DFT results

| Crystal | Symmetry | System | Theory | Remark | Result |
|---|---|---|---|---|---|
| TiO2 | - | Cl migration by the interstitial mechanism, anatase, charge +1 | RPA+ on HSE06's orbitals | this method missed its lab check | (0 0 1) in-plane migration barrier 1.08 eV |
| bixbyite Y2O3 | - | B diffusing interstitially, triply positive | hybrid DFT (HSE06) | this method missed its lab check | activation energy for 3D migration 2.29 eV |
| ZnSe | - | Mn migration by the interstitial mechanism, zinc-blende, charge +1, unpaired electrons: 4 | RPA+ on r2SCAN's orbitals | this method missed its lab check | activation energy for 3D migration 0.36 eV |
| H-type La2Si2O7 | P-1 | La migration by the vacancy mechanism, charge: 3, path: the easiest | r2SCAN on a learned potential's paths | - | activation energy for migration 2.91 eV |
| SiC | - | S migration by the vacancy mechanism, 4H, on Si's site, paired with a vacancy of Si, charge +1, unpaired electrons: 1 | RPA+ on HSE06's orbitals | The program warned of lost_moment; this method missed its lab check | (0 0 1) in-plane migration barrier 6.19 eV |
| Ga3O3(PO4) | R3m, #160 | Ga vacancy migration, ion charge: 3, path: the easiest | HSE06 on a learned potential's paths | - | activation energy for migration 0.74 eV |
| pyrochlore Y2Mn2O7 | - | Y diffusing interstitially, ion charge: 3, path: the easiest | HSE06 on a learned potential's paths | - | activation energy for migration 5.20 eV |
| CuV2O6 | P-1, #2 | Cu vacancy migration, ion charge: 2, path: the easiest | r2SCAN on a learned potential's paths | - | activation energy for migration 0.86 eV |